r2SCAN gives ZrGeO₄ (I4₁/a, no. 88) a static dielectric constant ε0 of 17.

optPBE-vdW gives TiRuNiZn (Pmmm) (on the lattice of ScRuNiZn) a ⟨vF⟩ of 3.229 10⁵ m/s and a maximum site-projected spin moment of 0.000 Bohr magnetons.

r2SCAN+U gives Ti₇Cr₈ScF₄₈ (P1̄, no. 2) a bulk modulus of 28 GPa.

HSE06 gives Si on As's site in Hf2RhIrAs2 (Pm) (site 1b at 0.62 0.5 0.38) an E(0/-) - E_VBM of 0.01 eV and an E_CBM - E(0/-) of 0.55 eV.

r2SCAN+rVV10 gives InSrBa₂O (P4/mmm, no. 123) a 5p-projected electron count per Ba site in the occupied bands of 5.9, a band center ε_5p − EF of occupied Ba states of -13.91 eV, a 5s-projected electron count per In site in the occupied bands of 1.6, a band center ε_5s − EF of occupied In states of -4.83 eV, a 5p-projected electron count per In site in the occupied bands of 3.3 and a band center ε_5p − EF of occupied In states of -0.72 eV.

r2SCAN predicts that Ca6Mg5Al (Immm) has a reflectance dip wavelength of 620 nm and a R_min at the reflectivity dip of 58 %.

r2SCAN gives the 189Os Mössbauer spectrum of Cs2Tl3OsO6 (C2/m) an Os IS (vs. 189Ir source) of -1.49 mm/s.

r2SCAN+rVV10 predicts that La4GeTeSe2 (P2/m) has a CIE L* of 59, a CIELAB a* of 1, a CIELAB b* (+ yellow, − blue) of 0.00 and a CIELAB chroma C* of 1.

r2SCAN+rVV10 gives HfC(100) [Fm3̄m] on WO₃(001) [P4/nmm] a shortest interatomic distance across the interface of 2.13 Å and a dipole-induced potential shift at the interface of -2.30 eV.

PBEsol predicts that CuSc₂S (Cmcm, no. 63) has a cell volume per atom of 17 A^3/atom.

r2SCAN+rVV10 predicts that RhAc₂Br (R3̄m, no. 166) has a formation energy per atom of -1.3 eV atom⁻¹.

r2SCAN+rVV10 gives Ta₂Te₉ (P1̄, no. 2) a lattice contribution to the thermal conductivity along a at 300 K (Boltzmann transport, r2SCAN functional) of 0.98 W/(m·K), a r2SCAN lattice thermal conductivity κL in the b direction at 300 K from the phonon Boltzmann equation of 0.74 W/(m·K), a κL,c(300 K) from DFT (r2SCAN) + phonon BTE of 0.75 W/(m·K), a thermal-conductivity-weighted median phonon mean free path at 300 K from r2SCAN BTE calculations of 27.0 nm, a mean κ_lat at 300 K with no phonon–isotope scattering (r2SCAN phonon BTE) of 0.92 W/(m·K) and a r2SCAN BTE 4ph share of heat-carrying phonon scattering at T = 300 K of 13.6 %.